Simulation summary

Formula; Symmetry; Case; Method; Largest local spin magnetic moment μ_spin [μ_B]
Ca1 Mo1 O6 Sc2; R3; -; DFT-LDA; 1.426
Cu1 F2 O3 W1; P21/m; at 16 GPa; r2SCAN meta-GGA; 0.739